AlCTi2 MAX phase, -3% uniaxial strain along [1-100] | LDA | theoretical bandgap energy: 0.0 eV; vs experiment: unstrained AlCTi2 (MAX phase, P63/mmc): band gap = 0 eV (a metal, no gap)